Calculated properties

anti-K2NiF4-type Ca4P2O, electron transport by HSE06+SOC => absolute Seebeck coefficient S(T = 600 K) at doping level N = 1e+18 cm⁻³ -459 uV/K, absolute Seebeck coefficient S(T = 600 K) at doping level N = 1e+19 cm⁻³ -265 uV/K, absolute Seebeck coefficient S(T = 600 K) at doping level N = 1e+20 cm⁻³ -103 uV/K
SrYGaS4 (space group P21/m) by HSE => computed energy gap 2.59 eV
LiAsO3 (lithium metaarsenate) (space group C2/c, no. 15), evaluated at temperature T = 300 K by r²SCAN => κ_lat 2.0 W/(m·K), κ_lat without phonon-isotope scattering 2.0 W/(m·K), phonon thermal conductivity κph in grains of size 100 nm 1.8 W/(m·K), phonon thermal diffusivity 0.78 mm²/s, CV 2.56 MJ/(m³ K)
Rb2YScTe4 (space group P2/m), Zr on Y's site by r2SCAN+rVV10 with HSE06 band edges => spectral width of the emission at room temperature (h⁺ capture, initial q = 0) 0.28 eV
TeOF2 (space group P2_1, no. 4), electron transport by HSE06+SOC => absolute Seebeck coefficient S(T = 900 K) at doping level N = 1e+18 cm⁻³ -737 uV/K, absolute Seebeck coefficient S(T = 900 K) at doping level N = 1e+19 cm⁻³ -539 uV/K, absolute Seebeck coefficient S(T = 900 K) at doping level N = 1e+20 cm⁻³ -342 uV/K, absolute Seebeck coefficient S(T = 900 K) at doping level N = 1e+21 cm⁻³ -156 uV/K
Cr2TaWN4 (space group P3m1) by GGA-PBEsol => V/N 11.0 Å³ per atom
RhGeTe3 (space group R-3), Rh vacancy, in the growth that favours it most by r2SCAN+rVV10 with HSE06 band edges (remark: further charges may be stable) => formation energy for EF in the middle of the band gap 1.32 eV
Ga3Al2AsSb4 (space group R3m, no. 160) by HSE => V/N 27.9 Å³ per atom
RbBiHgCl6 (space group P-31c) by r2SCAN+rVV10 => abs(CQ) for Bi 7.10 MHz, highest-frequency Bi NQR line 1.18 MHz, Cl-site Vzz -9.08 ×10²¹ V/m², quadrupole asymmetry parameter for chlorine 0.58, abs(CQ) for Cl 17.9 MHz, highest-frequency Cl NQR line 9.45 MHz
BaPd2F8 (space group C2/m, no. 12) by r²SCAN => computed energy gap 1.36 eV
P4/nmm Ba2OTe(001) on Fm-3m Rb2SnCl6(111), fit 2 by r2SCAN+rVV10 with HSE06 band edges => valence band step from Rb2SnCl6 to Ba2OTe 3.19 eV, conduction band step from Rb2SnCl6 to Ba2OTe 1.83 eV
MgCO3 (magnesium carbonate) (space group P321, no. 150) by r²SCAN => maximum e33 over all directions 0.08 C m⁻², largest longitudinal piezoelectric charge coefficient 0.5 pC/N, maximum shear piezoelectric coefficient d 1.0 pC/N, hydrostatic piezoelectric strain coefficient (magnitude) 0.0 pC/N, largest longitudinal piezoelectric voltage constant 7.4 mV m/N, maximum thickness-mode electromechanical coupling coefficient k_t² 0.0 %